DFT results

Within r2SCAN+rVV10, amorphous Hf58Sr29Al7Zr6 oxide (remark: a learned potential made the glass) is found to have a dens. of 7.196 g/cm3, an E of 102.941 GPa, an average number of nearest neighbors per cation of 6.117, a bond length (mean) of 2.227 Å and a ΔEf of -3.583 eV per atom.
Within r2SCAN meta-GGA, the (115) surface plane of strontium nickel phosphide SrNi2P4 (Fddd) (ISPIN = 1) is found to have a work function Φ of 4.39 eV.
Within r2SCAN meta-GGA, actinium sulfide (R-3c) is found to have a magnetic moment of 0.00 μ_B/atom.
Ba2TeS4 (P21/m) was studied in r2SCAN+rVV10, where its energy above hull (E_hull) equals 59 meV atom⁻¹, its cohesive energy per atom equals 4.17 eV per atom, its crystallographic density Dx equals 4.37 g/cm3 and its SOC-corrected formation energy equals -1.414 eV per atom.
ZnGeAsP (Cc) was studied in r2SCAN meta-GGA, where its bulk modulus K equals 77 GPa.
Within r2SCAN meta-GGA, the Cu-Ag-Au compound CuAg14Au (Amm2) is found to have an avg. Bader vol. (Cu) of 13.6 Å³, an avg. Bader vol. (Ag) of 17.0 Å³ and an avg. Bader vol. (Au) of 19.9 Å³.
Within r2SCAN meta-GGA, the Nd-Ni-Al compound NdNiAl (P-62m) is found to have an avg. Im ε_inter for λ from 800 to 2500 nm of 42.
Within r2SCAN meta-GGA, the Nb-V-Ru compound NbV3Ru2 (Cmmm) is found to have an avg. Bader vol. (Nb) of 15.6 Å³, an avg. Bader vol. (V) of 10.3 Å³ and an avg. Bader vol. (Ru) of 18.6 Å³.
La4O3N (Pm-3m) was studied in r2SCAN meta-GGA, where its avg. Bader vol. (La) equals 20.7 Å³, its avg. Bader vol. (O) equals 13.5 Å³ and its avg. Bader vol. (N) equals 15.9 Å³.
Within r2SCAN meta-GGA, the (310) surface plane of lead rhenium oxide PbRe4O12 (Im-3m) (alt. termination) is found to have a surface formation energy of 1.06 J m⁻².
Zr2GaC (P63/mmc) was studied in r2SCAN meta-GGA (remark: metallic, and in good metals electrons carry most of the heat), where its PBEsol Wiedemann-Franz electronic thermal conductivity κel at 300 K equals 30 W/mK, its B/G equals 1.44, its vl equals 6.38 km s⁻¹, its transverse elastic wave velocity vt equals 3.83 km s⁻¹, its average sound velocity equals 4.24 km s⁻¹, its characteristic Debye temperature Θ equals 491 K and its minimum lattice thermal conductivity κ_min equals 1.2 W/mK.
a LaGa2/4H-SiC (000-1) stack was studied in r2SCAN with HSE06 band edges (remark: this method failed its lab check), where its n-type barrier height equals 2.32 eV and its p-type barrier height equals 0.82 eV.
Within r2SCAN+U and HSE06, the lanthanum iron iridium oxide LaFeIrO6 (P312) is found to have a stiffness matrix element C11 of 236 GPa, a stiffness matrix element C12 of 129 GPa, a stiffness matrix element C13 of 101 GPa, a stiffness matrix element C33 of 161 GPa, a stiffness matrix element C44 of 53.5 GPa and a stiffness matrix element C15 of -21.4 GPa.
Within r2SCAN meta-GGA, the Ba-Sr-In compound Ba2SrIn (P4/mmm) is found to have a computed E_gap of 0.00 eV.
Within HSE06+D3(BJ), C5H5BrClN (Pca21) (at 2 gigapascals) (remark: doubtful: the cell isn't fully relaxed) is found to have a computed E_gap of 3.96 eV.
LaUO2Cl2 (P4mm) was studied in r2SCAN+U, where its specific heat cv at 298 K equals 0.279 kJ/(kg K).
Y4GePSe2 (P2/m) was studied in r2SCAN meta-GGA, where its stiffness matrix element C44 equals 65.3 GPa, its stiffness matrix element C55 equals 65.0 GPa, its stiffness matrix element C66 equals 54.8 GPa, its stiffness matrix element C15 equals -17.5 GPa, its stiffness matrix element C25 equals 17.5 GPa and its stiffness matrix element C35 equals 0.2 GPa.
Within r2SCAN+rVV10, amorphous ZnO-SiO2-WO3 (30 mol% SiO2 and 20 mol% WO3, balance ZnO) (remark: a learned potential made the glass; this method failed its lab check; its conductivities tend to be low) is found to have an Allen-Feldman thermal conductivity at 300 K of 0.538 W/mK and an α(300 K) of 0.251 mm²/s.
Within r2SCAN+rVV10, the thallium lead sulfide Tl2Pb2S3 (C2/m) is found to have a minimum first-shell distance around Tl of 2.906 Å and a maximum distance from Tl to its first-shell neighbors of 3.266 Å.
Within r2SCAN and HSE06, copper molybdate (P-1) is found to have a max. polar LO freq. of 1004 1/cm.
Within r2SCAN meta-GGA, the La-Pd-Zn compound LaPdZn4 (Pmma) is found to have an Im ε_inter at ħω = 3 eV of 11 and an Im ε_inter at ħω = 5 eV of 6.0.
BaGa2SiSe6 (P1) was studied in r2SCAN and r2SCAN+rVV10, where its largest linear electro-optic coefficient equals 4.78 pm/V, its largest EO figure of merit n³r equals 73.2 pm/V and its largest n³r divided by the dielectric constant along the field equals 6.15 pm/V.
Within r2SCAN shifted to the HSE06 gap with spin–orbit coupling, the barium magnesium bismuth fluoride BaMgBiF (P4/nmm) is found to have a computed excess of the optical onset over the energy gap of 0.82 eV, an energy at which direct absorption first reaches 10 per micrometre of 2.46 eV, a direct absorption coefficient at 589 nm of 2.4 per μm and an ideal solar cell efficiency η (thickness L = 0.5 μm, direct absorption) of 13.7 %.
Within r2SCAN meta-GGA, the W-Pd-Pt compound W2PdPt3 (Pmm2) is found to have a volume per atom of 15.1 Å^3/atom.